Calculations on tetragonal C1 N2 Ta1 Ti2 in I4/mmm, tetragonal with r²SCAN yield a unit-cell volume of 121.2 Å³ and a number of atoms in the cell of 12.

With r²SCAN, we obtain for TmCu4Ag in F-43m a unit-cell volume (24 atoms) of 347.3 Å³.